hexagonal TiAlB₄ in P6/mmm, no. 191, 1/1 superlattice | AM05 | DOS within ~0.4 eV of E_F 0.236 states/eV per atom
monoclinic Bi₂O₃, ε_biax = +1.6% in the (001) plane, all other strains zero | r2SCAN | total energy per atom referenced to zero strain 3.192 meV atom⁻¹ | average in-plane stress (σ_xx + σ_yy)/2 (tensile > 0) 1.797 GPa
K2CaUSe4 in P2/m | r2SCAN+rVV10 | magnetisation μ_0M 0.099 T
triclinic TiO in P1, no. 1 | r2SCAN+U | hole effective mass at 13° from [110] 2.0 m₀ | hole effective mass m_h* at 19° from the (001) normal 4.9 m₀ | hole effective mass at 21° from [11̄0] 9.7 m₀
tetragonal BaPdAuSn₂ in P4/nmm, no. 129 | r2SCAN | ħω_p (intraband, unscreened) 4.82 eV | smallest eigenvalue of the unscreened plasma frequency tensor 3.40 eV | lowest bulk plasmon energy 10.84 eV | plasmonic FOM (−Re ε/Im ε) at 633 nm 0.68 | solar absorptance α_s (opaque) 36 % | visible light transmittance of a 10 nm film 38 %
monoclinic La₄GaTe₂Se in P2/m, no. 10 | r2SCAN+rVV10 | density of states at the Fermi level with spin-orbit coupling 0.50 per eV per atom
Hf5In2 in C2/m | r2SCAN | reflectance at 450 nm 50 % | reflectance at 550 nm 51 % | reflectance at 633 nm 53 % | reflectance at 650 nm 54 %
CaGeTe2 in R-3m | PBEsol | computed band gap 1.51 eV